Calculated properties

Crystal, Symmetry, Method, Mean nearest-neighbour (NN) separation for bromine [angstrom]
K₂TeI₃Br, "Fmm2, orthorhombic", hybrid DFT (HSE06), 2.775